With DFT-r2SCAN, we obtain for the (100) surface of ErPtAl (space group Pnma) (ending in Er over Al) a work function Φ of 2.88 eV. Calculations on C_Si in amorphous Si3N4 (mean over sites) with DFT-HSE06 (remark: this method missed its lab check in oxides; a learned potential made the glass; only 1 of 6 sites gave a value) yield an Et − EV, vertical transition +1 → 0 of 1.07 eV and an EC − Et, vertical transition +1 → 0 of 3.03 eV. With DFT-r2SCAN, we obtain for Rb5Li6B11O22 (space group C2) an elastic tensor component C11 of 85.9 GPa, an elastic tensor component C12 of 42.9 GPa, an elastic tensor component C13 of 26.7 GPa, an elastic tensor component C22 of 80.6 GPa, an elastic tensor component C23 of 40.4 GPa and an elastic tensor component C33 of 86.7 GPa. Calculations on AsSeS (space group C2/m) with r2SCAN+rVV10 yield an exfoliation energy (E_exf) of 26.4 meV/Å², an energy of exfoliation of 113 meV atom⁻¹, a single-layer ionization energy (IE) of 4.88 eV and a single-layer electron affinity of 3.68 eV. With OFR2, we obtain for Ta3Nb5Pb (space group Imm2) (remark: doubtful: it includes the strain energy of another functional's geometry) an enthalpy of mixing ΔH_mix from the I4/mmm end members Nb8Pb and Ta8Pb of -2.167 meV atom⁻¹. Calculations on Ti4VS8 (space group R-3m) with DFT-r2SCAN yield an elastic tensor component C11 of 159 GPa, an elastic tensor component C12 of 33.3 GPa, an elastic tensor component C13 of 28.1 GPa, an elastic tensor component C33 of 86.9 GPa, an elastic tensor component C44 of 38.9 GPa and an elastic tensor component C14 of -7.5 GPa. With DFT-r2SCAN, we obtain for a neutral H vacancy in LiNiH3 (space group Pm-3m) (40-atom cell, from the pure elements) an E_f of 0.69 eV. With r2SCAN+rVV10, we obtain for ordered ZrSe0.5S1.5 (space group C2/m) (at 300 K) a κL ∥ a (within one 100 nm grain) of 2.7 W m⁻¹ K⁻¹, a lattice thermal conductivity along the b axis within a single 100 nm grain of 6.3 W m⁻¹ K⁻¹ and a lattice thermal conductivity along the c axis within a single 100 nm grain of 5.2 W m⁻¹ K⁻¹. With DFT-r2SCAN, we obtain for a small electron polaron in kesterite-type Ag2ZnGeSe4 (remark: no self-trapped carrier was found) an EST of 0.00 eV. Calculations on the (31-3) surface of Zr12Nb3Ni15In10Bi5 (space group C2) (no spin) with DFT-r2SCAN yield a specific surface energy of 1.68 J/m2. Calculations on Hf on Zr's site next to Ti on Zr's site in monoclinic ZrO2 (space group P21/c) with DFT-r2SCAN yield an energy of the lowest-lying structure found with net charge 0 and pair distance 4.56 Å, referenced to the closest pair of 0.00 eV. With DFT-r2SCAN, we obtain for Cu2GeSiAs4 (space group I-42m) a softest optical mode frequency at q = 0 (negative if unstable) of 88.08 cm⁻¹.